DFT results

AuCuIn (No. 187); GGA-PBEsol; volume of the unit cell 202.2 Å³; number of atoms in the cell 12
Na3H6NbO7 (R3); GGA-PBE; volume of the unit cell (hexagonal axes) 525.7 Å³; number of formula units Z 3
MgCd2ZnSe4 (No. 160); r²SCAN+D4; unit cell volume (hexagonal axes) 632.2 Å³; number of formula units Z 3
YZn2In (No. 63); PET-OMAD-S (machine-learned potential); volume of the conventional unit cell (16 atoms) 312.7 Å³; volume per atom 19.54 Å³
CeB3C3 (No. 160); LDA; cell volume (hexagonal axes) 193.6 Å³; number of formula units Z 3
RbKNa2MgZn3P4 (No. 8); r²SCAN+D4; volume of the unit cell 534.8 Å³; number of formula units Z 2
SiBr3F (No. 62); r²SCAN+D4; conventional cell volume 623.4 Å³; number of atoms in the cell 20; volume per atom 31.17 Å³
BiNiO3 (No. 2); PBE+U; unit cell volume 245.2 Å³; number of formula units Z 4; volume per atom 12.26 Å³
Ta2W3Ge (No. 166); GGA-PBEsol; cell volume V (hexagonal axes, Z = 3) 297.2 Å³; volume per atom 16.51 Å³
In4Sb (No. 164); GGA-PBEsol (remark: doubtful: differences from other cells or methods may come from unequal k-meshes, smearings or other settings); conventional cell volume 130.0 Å³; number of atoms in the cell 5
AgAl3Bi2Te2 (No. 115); GGA-PBEsol; volume of the unit cell 247.9 Å³; number of formula units Z 1; volume per atom 30.99 Å³
Zn2SSe (P3m1); PET-OMat-S+D3(BJ) (machine-learned potential); unit-cell volume 84.21 Å³; number of formula units Z 1; volume per atom 21.05 Å³
CaPd2Ge2 (No. 139); SevenNet-0 (machine-learned potential); cell volume (Z = 2) 193.6 Å³
AlPO4 (Cc); r²SCAN0; volume of the unit cell 322.1 Å³; number of atoms in the cell 24
In2HfO5 (No. 63); r²SCAN+D3(BJ); unit cell volume (Z = 4) 454.1 Å³; volume per atom 14.19 Å³
Y3HfN4 (Cmmm); r²SCAN; cell volume V 219.0 Å³; number of formula units Z 2; volume per atom 13.69 Å³